At the r²SCAN level, YMgH₅ in P4/mmm shows a cell volume of 60.76 Å³ and a number of formula units Z of 1.

At the GGA-PBE level, B₂NP in R3m shows a cell volume (hexagonal axes, Z = 3) of 106.5 Å³.

According to r²SCAN, Ba2As in Fm-3m has a cell volume of 483.5 Å³ and a number of formula units Z of 4.

At the r²SCAN level, Ba2ZnHfO5 in Imma shows a cell volume of 552.6 Å³, a number of formula units Z of 4 and a volume per atom of 15.35 Å³.

At the PET-MAD-S 1.6+D3(BJ) (machine-learned potential) level, HfSnO₄ in Cmmm shows a cell volume (12 atoms) of 147.0 Å³.

At the HSE06+D3 level, Be₄SeS₃ in I4mm shows a cell volume of 267.8 Å³, a number of formula units Z of 2 and a volume per atom of 16.74 Å³.

At the r2SCAN+SOC level, TaVCu₆Zn₄ in I4/mmm shows a cell volume (24 atoms) of 307.7 Å³ and a volume per atom of 12.82 Å³.

According to r²SCAN, CuBSeS in Cc has a cell volume of 246.7 Å³, a number of atoms in the cell of 16 and a volume per atom of 15.42 Å³.

At the r2SCAN+U level, MgNiP₂O₇ in P1 shows a cell volume of 587.9 Å³ and a number of atoms in the cell of 55.

At the r2SCAN+rVV10 level, Bi₃SbTe₆ in P2₁/m shows a cell volume of 711.8 Å³ and a number of formula units Z of 2.

According to MACE-MPA-0 (machine-learned potential), Fe2PtPdNi4 in P4/mmm has a cell volume (Z = 1) of 100.1 Å³.

According to AM05+U, YIr₂Ga₂ in I4/mmm has a cell volume of 173.9 Å³ and a number of formula units Z of 2.

At the GGA-PBE level, PdFe in R-3m shows a cell volume (hexagonal axes, 6 atoms) of 83.85 Å³.

According to r2SCAN+rVV10, In₂GeS₅ in Imm2 has a cell volume of 360.0 Å³, a number of formula units Z of 2 and a volume per atom of 22.50 Å³.

According to r2SCAN+rVV10, NaPO3NH3 in R-3 has a cell volume (hexagonal axes) of 520.6 Å³, a number of atoms in the cell of 54 and a volume per atom of 9.640 Å³.

At the r²SCAN level, Cu₃S₂ in P4mm shows a cell volume (Z = 1) of 75.65 Å³.